| Compound | Symmetry | Theory | Result |
|---|---|---|---|
| CaMg(TeO<sub>3</sub>)<sub>2</sub> | P2<sub>1</sub>/c, monoclinic | r²SCAN | unit cell volume 271.0 Å³; number of atoms in the cell 20 |
| Ga<sub>2</sub>GeO<sub>5</sub> | C2/m, monoclinic | r²SCAN | unit cell volume 370.6 Å³; number of atoms in the cell 32 |
| HfCoAs | F-43m, cubic | r²SCAN | unit cell volume 192.0 Å³; number of formula units Z 4; volume per atom 16.00 Å³ |
| CsPbBiTe<sub>3</sub> | P2<sub>1</sub>/m, monoclinic | r²SCAN+rVV10 | unit cell volume 487.0 Å³; number of atoms in the cell 12; volume per atom 40.58 Å³ |